DFT results

Task: estimate the HSE06 result for phosphorus hopping between interstitial positions in polar orthorhombic hafnia [#29] (net charge +5).
Answer: ΔE_m ([0 0 1] direction) 1.65 eV

Task: estimate the PBEsol result for CoInMg2Zn2 [#12].
Answer: calculated bandgap energy 0.00 eV

Q: What does r²SCAN give for Cs2F6HgNa [#225]?
A: The Fermi-level density of states g(E_F) in the presence of SOC is 0.65 per eV per atom.

Q: What does r²SCAN give for EuGe2KO6 [#15]?
A: The 4s-projected electron count per Ge site in the occupied bands is 0.6, the germanium 4s band centre (filled states only, valence band top at zero) is -7.25 eV, the 4p-projected electron count per Ge site in the occupied bands is 1.0, the germanium 4p band centre (filled states only, valence band top at zero) is -4.14 eV, the 2p-projected electron count per O site in the occupied bands is 5.0 and the oxygen 2p band centre (filled states only, valence band top at zero) is -2.40 eV.

Task: estimate the OFR2 result for C5Si2Ta2Zr [#156].
Answer: near-Fermi-level density of states (DOS, window half-width ≈ 0.2 eV) 0.346 states/eV per atom

Q: What does r²SCAN give for Pd8In2Se [Immm]?
A: The color coordinate L* is 80, the a* value is 0.00, the b* value is 5 and the C* is 5.

Task: estimate the M11-L result for double perovskite Ca2LaO6Ta.
Answer: calculated bandgap energy 4.24 eV

Task: estimate the r²SCAN result for SrTaON2 [C2/m].
Answer: band-gap shift per unit pressure 9.7 meV/GPa, calculated band gap volume deformation potential -1.18 eV and B 122 GPa